Simulation summary

[r²SCAN+D3 with the gap of HSE06, with independent particles] orthorhombic Lu3BS6 [Cmc2_1], gap: HSE06: largest principal refractive index in the long-wavelength limit = 2.52, E_0 (Wemple-DiDomenico model) = 6.4 eV
[r²SCAN with the gap of HSE06, with independent particles] monoclinic aluminum orthotantalate (AlTaO4) [P2/c]: largest principal refractive index in the long-wavelength limit = 2.08, E_0 (Wemple-DiDomenico model) = 9.7 eV